Computed values

With r2SCAN+rVV10, we obtain for melt-quenched amorphous SiO2-B2O3-CaO (molar ratio 49.4:20.5:30.1) (remark: a learned potential made the glass) a vibrational entropy at 300 K of 1.86 k_B per atom and a zero-point energy of 103 meV/atom.
With r2SCAN+rVV10, we obtain for melt-quenched amorphous SiO2-B2O3-Al2O3 (molar ratio 85.1:8:6.9) (remark: a learned potential made the glass) a vibrational entropy at 300 K of 1.65 k_B per atom and a zero-point energy of 107 meV/atom.
Calculations on amorphous As50Te42Se8 with r2SCAN+rVV10 (remark: a learned potential made the glass) yield a vibrational entropy at 300 K of 5.40 k_B per atom and a zero-point energy of 22.6 meV/atom.
With r2SCAN+rVV10, we obtain for amorphous As37Ge24Se39 (remark: a learned potential made the glass) a vibrational entropy at 300 K of 4.65 k_B per atom and a zero-point energy of 28.5 meV/atom.
Calculations on melt-quenched amorphous B0.37C0.08N0.25H0.3 (2.038 g/cm3) with r2SCAN+rVV10 (remark: a learned potential made the glass) yield a vibrational entropy at 300 K of 0.736 k_B per atom and a zero-point energy of 189 meV/atom.
With r²SCAN, we obtain for a-Fe51P23Co18B8 (remark: a learned potential made the glass) a vibrational entropy at 300 K of 3.14 k_B per atom and a zero-point energy of 45.7 meV/atom.
With r2SCAN+rVV10, we obtain for melt-quenched amorphous SnO2-SiO2-ZnO (molar ratio 66:27:7) (remark: a learned potential made the glass) a vibrational entropy at 300 K of 2.23 k_B per atom and a zero-point energy of 77.8 meV/atom.
With r2SCAN+rVV10, we obtain for melt-quenched amorphous ZrO2-HfO2-Al2O3 (molar ratio 59.7:29.8:10.5) (remark: a learned potential made the glass) a vibrational entropy at 300 K of 2.20 k_B per atom and a zero-point energy of 71.6 meV/atom.
Calculations on melt-quenched amorphous Ni72N28 with r²SCAN (remark: a learned potential made the glass) yield a vibrational entropy at 300 K of 3.09 k_B per atom and a zero-point energy of 52.6 meV/atom.
With r2SCAN+rVV10, we obtain for amorphous Zr92La8 oxide (remark: a learned potential made the glass) a vibrational entropy at 300 K of 2.31 k_B per atom and a zero-point energy of 66.9 meV/atom.
With r2SCAN+rVV10, we obtain for melt-quenched amorphous Hf0.75Sc0.2Si0.05O0.76N0.76 (remark: a learned potential made the glass) a vibrational entropy at 300 K of 2.39 k_B per atom and a zero-point energy of 70.0 meV/atom.
With r²SCAN, we obtain for amorphous Co59B26Y15 (remark: a learned potential made the glass) a vibrational entropy at 300 K of 3.13 k_B per atom and a zero-point energy of 50.0 meV/atom.
Calculations on melt-quenched amorphous Al0.79Hf0.21O0.7N0.6 with r2SCAN+rVV10 (remark: a learned potential made the glass) yield a vibrational entropy at 300 K of 1.73 k_B per atom and a zero-point energy of 86.9 meV/atom.
With r2SCAN+rVV10, we obtain for melt-quenched amorphous Al2O3-ZrO2-HfO2 (molar ratio 38.9:54.2:6.9) (remark: a learned potential made the glass) a vibrational entropy at 300 K of 1.90 k_B per atom and a zero-point energy of 80.2 meV/atom.
Calculations on melt-quenched amorphous HfO2-MgO (molar ratio 50:50) with r2SCAN+rVV10 (remark: a learned potential made the glass) yield a vibrational entropy at 300 K of 2.26 k_B per atom and a zero-point energy of 69.2 meV/atom.
Calculations on melt-quenched amorphous SnO2-Al2O3 (molar ratio 75:25) with r2SCAN+rVV10 (remark: a learned potential made the glass) yield a vibrational entropy at 300 K of 2.02 k_B per atom and a zero-point energy of 77.0 meV/atom.
Calculations on melt-quenched amorphous Cu68N32 with r²SCAN (remark: a learned potential made the glass) yield a vibrational entropy at 300 K of 3.48 k_B per atom and a zero-point energy of 51.9 meV/atom.
Calculations on melt-quenched amorphous Zr0.54Hf0.46O2 with r2SCAN+rVV10 (remark: a learned potential made the glass) yield a vibrational entropy at 300 K of 2.35 k_B per atom and a zero-point energy of 67.9 meV/atom.
With r2SCAN+rVV10, we obtain for melt-quenched amorphous SiO2-doped In2O3 (16.5 mol% SiO2) (remark: a learned potential made the glass) a vibrational entropy at 300 K of 2.63 k_B per atom and a zero-point energy of 64.1 meV/atom.
With r²SCAN, we obtain for melt-quenched amorphous Ti62N26Zn12 (remark: a learned potential made the glass; some cells are partly ordered) a vibrational entropy at 300 K of 2.73 k_B per atom and a zero-point energy of 55.2 meV/atom.
With r2SCAN+rVV10, we obtain for amorphous Si38As29Se33 (remark: a learned potential made the glass) a vibrational entropy at 300 K of 3.82 k_B per atom and a zero-point energy of 41.0 meV/atom.
With r2SCAN+rVV10, we obtain for amorphous Si63Zn37 oxide (remark: a learned potential made the glass) a vibrational entropy at 300 K of 2.07 k_B per atom and a zero-point energy of 91.3 meV/atom.
With r2SCAN+rVV10, we obtain for melt-quenched amorphous In0.92Zn0.08O1.46 (remark: a learned potential made the glass) a vibrational entropy at 300 K of 2.75 k_B per atom and a zero-point energy of 59.1 meV/atom.
With r²SCAN, we obtain for melt-quenched amorphous Ti28W28Co27N17 (remark: a learned potential made the glass) a vibrational entropy at 300 K of 3.37 k_B per atom and a zero-point energy of 45.0 meV/atom.
Calculations on amorphous B58H33Si9 at 1.526 g/cm³ with r2SCAN+rVV10 (remark: a learned potential made the glass) yield a vibrational entropy at 300 K of 0.916 k_B per atom and a zero-point energy of 160 meV/atom.
Calculations on melt-quenched amorphous Si0.65Al0.21Zr0.14O0.74N0.77 with r2SCAN+rVV10 (remark: a learned potential made the glass) yield a vibrational entropy at 300 K of 1.50 k_B per atom and a zero-point energy of 100 meV/atom.
Calculations on melt-quenched amorphous Se63Si23Ge14 with r2SCAN+rVV10 (remark: a learned potential made the glass) yield a vibrational entropy at 300 K of 4.40 k_B per atom and a zero-point energy of 35.7 meV/atom.
With r2SCAN+rVV10, we obtain for melt-quenched amorphous Al2O3-HfO2 (molar ratio 58.7:41.3) (remark: a learned potential made the glass) a vibrational entropy at 300 K of 1.83 k_B per atom and a zero-point energy of 84.3 meV/atom.
Calculations on melt-quenched amorphous Si0.66B0.27Ba0.07O1.33N0.31 with r2SCAN+rVV10 (remark: a learned potential made the glass) yield a vibrational entropy at 300 K of 1.67 k_B per atom and a zero-point energy of 109 meV/atom.
Calculations on melt-quenched amorphous B2O3-doped SiO2 (8.7 mol% B2O3) with r2SCAN+rVV10 (remark: a learned potential made the glass) yield a vibrational entropy at 300 K of 1.67 k_B per atom and a zero-point energy of 109 meV/atom.
Calculations on melt-quenched amorphous Te47Ge21As18Se14 with r2SCAN+rVV10 (remark: a learned potential made the glass) yield a vibrational entropy at 300 K of 5.39 k_B per atom and a zero-point energy of 22.8 meV/atom.
With r2SCAN+rVV10, we obtain for melt-quenched amorphous Y2O3/Al2O3-doped Ta2O5 (14 mol% Y2O3 and 6 mol% Al2O3) (remark: a learned potential made the glass) a vibrational entropy at 300 K of 2.43 k_B per atom and a zero-point energy of 71.7 meV/atom.